Calculated properties

At the r2SCAN+rVV10 level, GaGeIr2LiMg3 [P-3m1, no. 164] shows a unit-cell volume (Z = 2) of 268.0 Å³ and a volume per atom of 16.75 Å³.
At the r2SCAN level, orthorhombic copper metagermanate [Pmma, no. 51] shows a unit-cell volume (10 atoms) of 121.5 Å³ and a volume per atom of 12.15 Å³.